Computed values

- LaCo$_{10}$Ga$_{3}$ [Fmm2, No. 42]: r²SCAN magnetic moment 15.31 μB per formula unit
- Ra$_{2}$PbF$_{6}$ [Immm, No. 71]: r²SCAN magnetic moment 0.00 μB per formula unit
- Ra$_{2}$AcBiO$_{6}$ [Fm-3m, No. 225]: r2SCANh magnetic moment 0.00 μB per formula unit
- RbInGa$_{2}$ [Imm2, No. 44]: r²SCAN magnetic moment 0.00 μB per formula unit